Zr2IrRu3 [R-3m] by DFT (PBEsol) => cell volume V (hexagonal axes) 290.6 Å³, number of formula units Z 3
Co2Si3 [P-4c2, #116] by r2SCAN meta-GGA => cell volume V (20 atoms) 238.6 Å³, volume per atom 11.93 Å³
Na2FrAsS4 [I-42m, #121] by r2SCAN+rVV10 => cell volume V (Z = 2) 455.4 Å³
Ni2Ir7 [P-31m, #162] by HISS => cell volume V (9 atoms) 118.7 Å³, volume per atom 13.19 Å³
In2Sc3N5 [C2/m, #12] by r2SCAN meta-GGA => cell volume V 237.6 Å³, number of formula units Z 2
AlScLa2O6 [Cm, #8] by SevenNet-l3i5 (machine-learned potential) => cell volume V 310.2 Å³, number of formula units Z 2, volume per atom 15.51 Å³
bcc tungsten by DFT-LDA => cell volume V 30.71 Å³, number of atoms in the cell 2, volume per atom 15.36 Å³
CsCl-type InRh [Pm-3m, #221] by DFT (PBE) => cell volume V (2 atoms) 33.98 Å³